Computed values

Formula	Space group	Functional	Remark	Result
chalcopyrite lithium indium ditelluride	-	r2SCAN and r2SCAN+rVV10	signs depend on the cell's orientation	clamped-ion electro-optic coefficient r63 -4.63 pm/V; clamped-ion electro-optic coefficient r41 -4.35 pm/V
ScAlN2	Pmc21	r²SCAN	signs depend on the cell's orientation	clamped-ion electro-optic coefficient r23 -0.78 pm/V; clamped-ion electro-optic coefficient r13 -0.91 pm/V; clamped-ion electro-optic coefficient r51 -0.88 pm/V; clamped-ion electro-optic coefficient r42 -0.73 pm/V; clamped-ion electro-optic coefficient r33 0.53 pm/V
orthorhombic CaZn2WN4	#31	r²SCAN	signs depend on the cell's orientation	clamped-ion electro-optic coefficient r13 -1.60 pm/V; clamped-ion electro-optic coefficient r33 1.47 pm/V; clamped-ion electro-optic coefficient r51 -1.55 pm/V; clamped-ion electro-optic coefficient r42 -0.72 pm/V; clamped-ion electro-optic coefficient r23 -0.73 pm/V
Ga2Te2S	Imm2	r2SCAN and r2SCAN+rVV10	signs depend on the cell's orientation	clamped-ion electro-optic coefficient r51 4.01 pm/V; clamped-ion electro-optic coefficient r13 3.48 pm/V; clamped-ion electro-optic coefficient r23 -3.37 pm/V; clamped-ion electro-optic coefficient r42 -3.85 pm/V; clamped-ion electro-optic coefficient r33 1.68 pm/V
trigonal PbB2O3F2	#157	r²SCAN	signs depend on the cell's orientation	clamped-ion electro-optic coefficient r33 -0.75 pm/V; clamped-ion electro-optic coefficient r13 -0.19 pm/V; clamped-ion electro-optic coefficient r11 -0.79 pm/V; clamped-ion electro-optic coefficient r51 -0.19 pm/V
Y11Nb3O24	P1	r²SCAN	signs depend on the cell's orientation	clamped-ion electro-optic coefficient r33 0.14 pm/V; clamped-ion electro-optic coefficient r43 0.11 pm/V; clamped-ion electro-optic coefficient r32 0.11 pm/V; clamped-ion electro-optic coefficient r41 0.00 pm/V; clamped-ion electro-optic coefficient r11 -0.09 pm/V; clamped-ion electro-optic coefficient r22 -0.08 pm/V
triclinic SnSb2Se5	#1	r2SCAN and r2SCAN+rVV10	signs depend on the cell's orientation	clamped-ion electro-optic coefficient r23 2.87 pm/V; clamped-ion electro-optic coefficient r33 2.01 pm/V; clamped-ion electro-optic coefficient r42 2.12 pm/V; clamped-ion electro-optic coefficient r11 -1.25 pm/V; clamped-ion electro-optic coefficient r21 0.09 pm/V; clamped-ion electro-optic coefficient r43 1.84 pm/V
monoclinic BiIn3S4	#9	r2SCAN and r2SCAN+rVV10	signs depend on the cell's orientation	clamped-ion electro-optic coefficient r33 -2.11 pm/V; clamped-ion electro-optic coefficient r11 -2.67 pm/V; clamped-ion electro-optic coefficient r21 0.67 pm/V; clamped-ion electro-optic coefficient r13 -1.23 pm/V; clamped-ion electro-optic coefficient r62 0.70 pm/V; clamped-ion electro-optic coefficient r23 0.45 pm/V
tetragonal SrAl2Te4	#97	r2SCAN and r2SCAN+rVV10	signs depend on the cell's orientation	clamped-ion electro-optic coefficient r41 0.00 pm/V
Ca3In2O6	Pmc21	r²SCAN	signs depend on the cell's orientation	clamped-ion electro-optic coefficient r33 -0.21 pm/V; clamped-ion electro-optic coefficient r13 0.02 pm/V; clamped-ion electro-optic coefficient r23 0.02 pm/V; clamped-ion electro-optic coefficient r42 0.02 pm/V; clamped-ion electro-optic coefficient r51 0.02 pm/V
monoclinic TeOF2	#4	r2SCAN and r2SCAN+rVV10	signs depend on the cell's orientation	clamped-ion electro-optic coefficient r32 0.31 pm/V; clamped-ion electro-optic coefficient r12 -0.07 pm/V; clamped-ion electro-optic coefficient r52 -0.30 pm/V; clamped-ion electro-optic coefficient r43 0.29 pm/V; clamped-ion electro-optic coefficient r22 0.32 pm/V; clamped-ion electro-optic coefficient r63 -0.29 pm/V
tetragonal C6H4MoN6O8Zn2	#121	r2SCAN and r2SCAN+rVV10	signs depend on the cell's orientation	clamped-ion electro-optic coefficient r63 0.20 pm/V; clamped-ion electro-optic coefficient r41 0.18 pm/V
tetragonal SrZn2WN4	#121	r²SCAN	signs depend on the cell's orientation	clamped-ion electro-optic coefficient r63 2.21 pm/V; clamped-ion electro-optic coefficient r41 2.12 pm/V
monoclinic SbB3O6	#5	r²SCAN	signs depend on the cell's orientation	clamped-ion electro-optic coefficient r61 0.07 pm/V; clamped-ion electro-optic coefficient r43 -0.11 pm/V; clamped-ion electro-optic coefficient r63 0.47 pm/V; clamped-ion electro-optic coefficient r41 0.50 pm/V; clamped-ion electro-optic coefficient r12 0.09 pm/V; clamped-ion electro-optic coefficient r22 0.56 pm/V
SnO	Pca21	r2SCAN and r2SCAN+rVV10	signs depend on the cell's orientation	clamped-ion electro-optic coefficient r23 -0.02 pm/V; clamped-ion electro-optic coefficient r33 -1.06 pm/V; clamped-ion electro-optic coefficient r13 0.17 pm/V; clamped-ion electro-optic coefficient r42 -0.02 pm/V; clamped-ion electro-optic coefficient r51 0.17 pm/V
monoclinic AuGaS2	#9	r²SCAN	signs depend on the cell's orientation	clamped-ion electro-optic coefficient r13 1.59 pm/V; clamped-ion electro-optic coefficient r23 -1.91 pm/V; clamped-ion electro-optic coefficient r42 -1.86 pm/V; clamped-ion electro-optic coefficient r51 1.73 pm/V; clamped-ion electro-optic coefficient r21 -0.42 pm/V; clamped-ion electro-optic coefficient r53 0.06 pm/V
rhombohedral Zn3In2O6	#160	r²SCAN	signs depend on the cell's orientation	clamped-ion electro-optic coefficient r33 2.47 pm/V; clamped-ion electro-optic coefficient r13 -0.62 pm/V; clamped-ion electro-optic coefficient r51 -0.64 pm/V; clamped-ion electro-optic coefficient r22 0.41 pm/V
MoSeS	P-6m2	r2SCAN and r2SCAN+rVV10	signs depend on the cell's orientation	clamped-ion electro-optic coefficient r22 0.18 pm/V
KCa4(BO3)3	Ama2	r²SCAN	signs depend on the cell's orientation	clamped-ion electro-optic coefficient r42 0.27 pm/V; clamped-ion electro-optic coefficient r51 -0.12 pm/V; clamped-ion electro-optic coefficient r13 -0.12 pm/V; clamped-ion electro-optic coefficient r23 0.28 pm/V; clamped-ion electro-optic coefficient r33 -0.12 pm/V
monoclinic BaZnB2O5	#5	r²SCAN	signs depend on the cell's orientation	clamped-ion electro-optic coefficient r52 0.77 pm/V; clamped-ion electro-optic coefficient r41 0.75 pm/V; clamped-ion electro-optic coefficient r63 0.69 pm/V; clamped-ion electro-optic coefficient r12 -0.65 pm/V; clamped-ion electro-optic coefficient r22 0.59 pm/V; clamped-ion electro-optic coefficient r61 -0.65 pm/V
hexagonal Ho3CuSiS7	#173	r²SCAN	signs depend on the cell's orientation	clamped-ion electro-optic coefficient r33 -0.54 pm/V; clamped-ion electro-optic coefficient r13 -0.05 pm/V; clamped-ion electro-optic coefficient r51 -0.05 pm/V; clamped-ion electro-optic coefficient r41 0.00 pm/V
tetragonal AgMg2GaTe4	#121	r2SCAN and r2SCAN+rVV10	signs depend on the cell's orientation	clamped-ion electro-optic coefficient r63 3.27 pm/V; clamped-ion electro-optic coefficient r41 3.41 pm/V
stillwellite-type barium borophosphate	-	r²SCAN	signs depend on the cell's orientation	clamped-ion electro-optic coefficient r11 -0.01 pm/V; clamped-ion electro-optic coefficient r41 0.00 pm/V
BaSb	P-6m2	r2SCAN and r2SCAN+rVV10	signs depend on the cell's orientation	clamped-ion electro-optic coefficient r22 0.90 pm/V